Calculated properties

Formula & Symmetry & Method & Result \\
\hline
chalcopyrite lithium gallium telluride & No. 122 & r2SCAN and r2SCAN+rVV10 & refractive indices for light polarised (across c) 2.547; refractive indices for light polarised (along c) 2.648 \\
AsIn$_3$Te$_4$Zn & No. 1 & r2SCAN and r2SCAN+rVV10 & refractive indices for light polarised (at θ = 7° from z and φ = 163° from x) 3.049; refractive indices for light polarised (at θ = 83° from z and φ = −25° from x) 3.065; refractive indices for light polarised (at θ = 89° from z and φ = 65° from x) 3.079 \\
SrLaMgTaO6 & Pc & r2SCAN meta-GGA & refractive indices for light polarised (at θ = 21° from z and φ = 180° from x) 2.033; refractive indices for light polarised (along b) 2.036; refractive indices for light polarised (at θ = 69° from z and φ = 0° from x) 2.057 \\
Ag$_2$AlScTe$_4$ & No. 82 & r2SCAN meta-GGA & refractive indices for light polarised (across c) 2.779; refractive indices for light polarised (along c) 2.773 \\
BaBAsO5 & P3121 & r2SCAN meta-GGA & refractive indices for light polarised (across c) 1.705; refractive indices for light polarised (along c) 1.736 \\
AlAsS$_4$ & No. 23 & r2SCAN and r2SCAN+rVV10 & refractive indices for light polarised (along a) 2.272; refractive indices for light polarised (along b) 1.915; refractive indices for light polarised (along c) 2.005 \\
Al2BiP & I-42d & r2SCAN and r2SCAN+rVV10 & refractive indices for light polarised (across c) 3.258; refractive indices for light polarised (along c) 3.261 \\
C$_3$H$_4$KN$_7$O & No. 4 & r2SCAN meta-GGA & refractive indices for light polarised (at θ = 68° from z and φ = 180° from x) 1.447; refractive indices for light polarised (along b) 1.638; refractive indices for light polarised (at θ = 22° from z and φ = 0° from x) 1.779 \\
O$_{26}$Si$_4$Sr$_3$Ta$_6$ & No. 189 & r2SCAN meta-GGA & refractive indices for light polarised (across c) 1.887; refractive indices for light polarised (along c) 2.045 \\
PrP3O9 & C2221 & r2SCAN meta-GGA & refractive indices for light polarised (along a) 1.650; refractive indices for light polarised (along b) 1.635; refractive indices for light polarised (along c) 1.596 \\